Calculated properties

crystal & symmetry & method & E$_{form}$ [eV/atom] \\
\hline
orthorhombic Hf3 Mn2 Si3 & Cmcm & r²SCAN & -0.71 \\